Simulation summary

Calculations on the Lu–CdZnTe2(001) interface with r²SCAN yield an interface energy of -1.43 J/m².
With r²SCAN, we obtain for ScSi on AlGaAs2(110) an interface energy of 0.229 J/m².